## C₃H₅CuIN₃S (P2₁/c)
r²SCAN+rVV10 results
CBM effective mass: 3.50 m₀

## P₄S₉ (P2₁/c), +1% [100] uniaxial strain
HSE06+D3(BJ) results
remark: doubtful
CBM effective mass: 1.43 m₀

## GaAl₂LuN₄ (Cmmm)
revTPSS results
CBM effective mass: 0.36 m₀

## CuFe₂Ti₃P₆O₂₄ (P1)
r²SCAN+U results
CBM effective mass: 27.00 m₀

## orthorhombic BeSiN₂ (Pna2₁), biaxial ε∥ = +0.75%, (001) plane
DFT-PBEsol results
CBM effective mass: 0.48 m₀

## Al₄Ag₄S₅O₃ (P1)
DFT-PBEsol results
CBM effective mass: 0.26 m₀

## Li6GeI8 (Fm-3m)
r²SCAN+rVV10 results
CBM effective mass: 0.44 m₀

## HfCu₂Bi₂O₄S₂ (I4/mmm)
DFT-r2SCAN results
CBM effective mass: 0.30 m₀

## LuZnRbBr₆ (P312)
DFT-PBEsol results
CBM effective mass: 0.54 m₀

## ordered AlAs₀.₇₅Sb₀.₂₅ (P-4m2)
DFT-r2SCAN results
remark: doubtful
CBM effective mass: 0.25 m₀

## Cs2SI4 (I4/mmm)
DFT-PBEsol results
CBM effective mass: 0.52 m₀

## SrY2Se2S2 (P2/m), 1 + 1 superlattice
WC results
remark: doubtful
CBM effective mass: 0.41 m₀

## AuAgF₄ (Immm)
r²SCAN+rVV10 results
CBM effective mass: 3.80 m₀

## ErSmTl₂S₄ (P2/m)
r²SCAN+rVV10 results
CBM effective mass: 0.98 m₀

## C₂₀H₃₈N₂O₈ (P-1)
r²SCAN+rVV10 results
CBM effective mass: 8.70 m₀

## Ba2Sr2Ca4Si3Ge (I4mm)
DFT-r2SCAN results
CBM effective mass: 0.19 m₀